Calculated properties

compound & theory & remark & result \\
\hline
tetragonal NbGa₃(112)/monoclinic Sr₂B₂O₅(001) interface & r2SCAN+rVV10 & this method failed a lab check: work of separation & work of separation 0.89 J/m^2 \\
P42/mnm RuO2(110) on Pnnm CrB4(100) & r2SCAN+rVV10 & - & work of separation 3.80 J/m^2; minimum distance across the interface d_min 1.42 Å; contact potential difference V_CPD 1.72 eV \\